Crystal	Symmetry	System	Functional	Result
MnTe(112̄0) [P6₃/mmc] on top of CdSe(101̄0) [P6₃mc]	-	-	r²SCAN+rVV10	work of separation 0.69 J/m²; shortest distance across 2.60 Å; interface dipole -0.01 eV
Ti₅Pd(110) surface	P4/mmm	4.1 Å film	r²SCAN	mean distance to the nearest neighbour 2.643 Å; distance between the film's outermost nuclei 1.982 Å; shortest distance between two atoms 2.598 Å